DFT results

- PbFCl-type CaBrF (P4/nmm): r2SCAN+rVV10 E_exf 16.7 meV/Å^2
- Cs3AgI4 (P-421c): HSE06 hybrid DFT computed E_g^dir 4.22 eV